DFT (r2SCAN) gives FeMn4Nb5 in No. 123 a Bader volume averaged over Nb sites of 14.3 Å^3, a Bader volume averaged over Mn sites of 14.2 Å^3 and a Bader volume averaged over Fe sites of 14.3 Å^3.